Crystal  Space group  Method  Unit cell volume [Å³]  Number of formula units Z
Ag1 Cl6 Cs2 Na1  Fm-3m  r2SCAN+rVV10  1121  4